{"formula": "ZnPd4Sr2Si3", "sg": "P-4m2", "xc": "DFT (r2SCAN)", "Tc with μ* = 0.10 [K]": 3.5, "Tc with μ* = 0.16 [K]": 1.8}
{"formula": "Ca2NCl (calcium nitride chloride)", "sg": "R-3m", "case": "holes", "xc": "r²SCAN with spin–orbit coupling", "remark": "The holes are so heavy that they may hop rather than move in bands, which the calculation assumes", "max. power factor/τ (T = 300 K) [×10¹⁰ W/(m K² s)]": 30, "max. power factor/τ (T = 600 K) [×10¹⁰ W/(m K² s)]": 29, "max. power factor/τ (T = 900 K) [×10¹⁰ W/(m K² s)]": 30}
{"formula": "TiSi2 (titanium disilicide)", "sg": "P3212", "case": "Ag dopant on a Ti site, 1 in every 9 substituted", "xc": "hybrid DFT (HSE06)", "D(E) averaged from about 0.4 eV below to about 0.4 eV above E_F [states/eV per atom]": 0.280}
{"formula": "Mg2TiO4 (dimagnesium titanate)", "sg": "P4122", "case": "N dopant on an O site, Wyckoff 8d, x = 0.26, y = 0.48, z = 0.98, optimal growth conditions for forming this defect", "xc": "r²SCAN with HSE06 band edges", "remark": "further charges may be stable", "defect formation energy at the valence band maximum (q = +3) [eV]": -1.81, "defect formation energy at the valence band maximum (q = +2) [eV]": -0.66, "defect formation energy at the valence band maximum (q = +1) [eV]": 1.13, "defect formation energy at the valence band maximum (q = 0) [eV]": 2.79, "defect formation energy at the valence band maximum (q = -1) [eV]": 4.86}
{"formula": "moëloite (Pb6Sb6S17)", "xc": "r²SCAN with spin–orbit coupling", "VB spin splitting [meV]": 0.00, "valence-band linear Rashba/Dresselhaus spin-splitting coefficient [eV Å]": 0.05, "spin-orbit-induced spin splitting in the conduction band [meV]": 0.00}
{"formula": "Zn2MgO3", "sg": "P-3m1", "case": "electrons", "xc": "HSE06 with spin–orbit coupling", "absolute Seebeck coefficient S(T = 300 K) at doping level N = 1e+18 cm⁻³ [μV/K]": -329, "absolute Seebeck coefficient S(T = 300 K) at doping level N = 1e+19 cm⁻³ [μV/K]": -148, "absolute Seebeck coefficient S(T = 300 K) at doping level N = 1e+20 cm⁻³ [μV/K]": -40}
{"formula": "Co3BiLi2O8 (01-15) surface", "sg": "R-3m", "case": "non-spin-polarized", "xc": "r²SCAN+U", "remark": "may be polar", "E_surf [J/m²]": 1.4}
{"formula": "ordered ZrGe0.25Si0.75", "sg": "Pm", "xc": "DFT (r2SCAN)", "plasma frequency [eV]": 2.61, "Fermi-surface rms average of v_F [×10⁵ m/s]": 4.82, "resistivity–mean free path product (ρλ) [×10⁻¹⁶ Ω m²]": 35.9, "ħω_p,min [eV]": 2.56, "highest plasma frequency ω_p in any direction [eV]": 2.66, "electrical resistivity times electron mean free path (ρ·λ) for transport along the best axis [×10⁻¹⁶ Ω m²]": 34.1}